Cs4O12Pu3Tl (#139) by r2SCAN+U -> E above hull 58 meV/atom, theoretical density 7.58 g cm⁻³
AsLaSrTe (#160) by r2SCAN+rVV10 -> E above hull 73 meV/atom, cohesive energy per atom 4.80 eV atom⁻¹, theoretical density 5.39 g cm⁻³, DFT+SOC formation energy -1.862 eV atom⁻¹
Cu2ReCl6 (R-3) by r2SCAN+rVV10 -> E above hull 26 meV/atom, cohesive energy per atom 3.48 eV atom⁻¹, theoretical density 4.59 g cm⁻³, DFT+SOC formation energy -0.790 eV atom⁻¹
C30H16N4 (P-1) by r2SCAN+rVV10 -> E above hull 270 meV/atom, cohesive energy per atom 5.63 eV atom⁻¹, theoretical density 1.46 g cm⁻³
As2O8TaTl (#164) by r²SCAN -> E above hull 38 meV/atom, cohesive energy per atom 4.99 eV atom⁻¹, theoretical density 5.38 g cm⁻³, DFT+SOC formation energy -1.764 eV atom⁻¹
Ge6MnSe8 (#148) by r2SCAN+rVV10 -> E above hull 110 meV/atom, cohesive energy per atom 3.53 eV atom⁻¹, theoretical density 5.04 g cm⁻³
CaY2VO6 (P1) by r2SCAN+U -> E above hull 104 meV/atom, theoretical density 4.66 g cm⁻³
ordered PtSe0.25S0.75 (#115) by r²SCAN -> E above hull 14 meV/atom, cohesive energy per atom 4.76 eV atom⁻¹, theoretical density 10.24 g cm⁻³, DFT+SOC formation energy -0.463 eV atom⁻¹
AgCl6ScZn (#163) by r²SCAN -> E above hull 23 meV/atom, cohesive energy per atom 3.46 eV atom⁻¹, theoretical density 3.43 g cm⁻³
CeCrCsO4 (#74) by r2SCAN+U -> E above hull 313 meV/atom, theoretical density 5.70 g cm⁻³
sodium tetrathiotantalate (#43) by r²SCAN -> E above hull 0.0 meV/atom, cohesive energy per atom 4.23 eV atom⁻¹, theoretical density 3.29 g cm⁻³, DFT+SOC formation energy -1.354 eV atom⁻¹
CrGaMgS4 (#74) by r²SCAN -> E above hull 60 meV/atom, cohesive energy per atom 3.94 eV atom⁻¹, theoretical density 3.39 g cm⁻³
Ba4F6O (#137) by r²SCAN -> E above hull 25 meV/atom, cohesive energy per atom 5.38 eV atom⁻¹, theoretical density 4.76 g cm⁻³
NbO6ScTa (#102) by r²SCAN -> E above hull 59 meV/atom, cohesive energy per atom 7.13 eV atom⁻¹, theoretical density 6.44 g cm⁻³, DFT+SOC formation energy -3.192 eV atom⁻¹
Cs3NpCl6 (C2/m) by r2SCAN+rVV10 -> E above hull 47 meV/atom, cohesive energy per atom 3.92 eV atom⁻¹, theoretical density 3.66 g cm⁻³, DFT+SOC formation energy -2.380 eV atom⁻¹
AsBa2GaTe5 (#36) by r2SCAN+rVV10 -> E above hull 42 meV/atom, cohesive energy per atom 3.61 eV atom⁻¹, theoretical density 5.72 g cm⁻³, DFT+SOC formation energy -1.043 eV atom⁻¹